DFT results

With r2SCAN+rVV10, we obtain for Bi$_{2}$OS$_{2}$ (space group C2/m, monoclinic) (at 300 K) a frequency below which heat is carried in 100 nm grains (50%) of 46 cm-1 and a frequency below which heat is carried in 100 nm grains (90%) of 375 cm-1.
With r2SCAN, we obtain for MgGeN2 (space group I-42d) (at 300 K) a frequency below which heat is carried in 100 nm grains (50%) of 148 cm-1 and a frequency below which heat is carried in 100 nm grains (90%) of 305 cm-1.
With r2SCAN+rVV10, we obtain for WTeSe (space group P$\bar{3}$m1, trigonal) (at 600 K) a frequency below which heat is carried in 100 nm grains (50%) of 70 cm-1 and a frequency below which heat is carried in 100 nm grains (90%) of 107 cm-1.